[r2SCAN+rVV10] AgZnInTe3 (Cm), (112) surface: surface energy per unit area = 0.41 J m-2
[r²SCAN] LuCo3B2 (P6/mmm): μ0M = 0.050 T, spin polarization at the Fermi level = -5 %
[r²SCAN] TiMnCo2 (P4/mmm): Mn NQCC (absolute value) = 3.97 MHz, highest ν_NQR(Mn) = 1.19 MHz, main component Vzz of the EFG tensor at Co = -3.71 ×10²¹ V/m², Co-site field-gradient asymmetry parameter = 0.70, Co NQCC (absolute value) = 37.6 MHz, highest ν_NQR(Co) = 7.65 MHz
[r2SCAN+rVV10] GeSe (Cmcm): dNN(Ge–Se) = 2.49 Å
[r2SCAN shifted to the HSE06 gap] Ra3HgTa2O9 (P-3m1): n∞ = 2.10, high-frequency dielectric constant = 4.40, index of refraction n for 589 nm light = 2.14, long-wavelength Δn = 0.011, birefringence (λ = 589 nm) = 0.011, νd = 33
[GGA-PBEsol] Ag2AuSn4 (C2/m) (remark: without LO-TO splitting): highest phonon wavenumber at q = 0 (without LO–TO splitting) = 156 cm^-1
[r²SCAN] Rh2Se3 (Pbcn): calculated band-gap energy = 0.00 eV
[GGA-PBEsol] ZrRhCo4 (F-43m): cell volume per atom = 12.5 A^3/atom
[r²SCAN] YCoAs2 (P4/nmm): maximum spin moment within an atomic sphere = 0.79 μB
[r2SCAN+U shifted to the HSE06 gap] AcCoF6 (C2/m): n∞ = 1.64, high-frequency dielectric constant = 2.69, index of refraction n for 589 nm light = 1.66, long-wavelength Δn = 0.079, birefringence (λ = 589 nm) = 0.089, νd = 40
[r2SCAN+rVV10 with HSE06 band edges] Co (0001)/YAlO3 (100) (orthorhombic perovskite type) interface: n-type SBH = 3.21 eV
[HSE06 + spin-orbit coupling] LaV3O9 (P21/m), CB electrons: thermoelectric power (TEP) at 900 K with doping of 1e+18 per cubic centimetre = -809 μV/K, thermoelectric power (TEP) at 900 K with doping of 1e+19 per cubic centimetre = -610 μV/K, thermoelectric power (TEP) at 900 K with doping of 1e+20 per cubic centimetre = -412 μV/K, thermoelectric power (TEP) at 900 K with doping of 1e+21 per cubic centimetre = -213 μV/K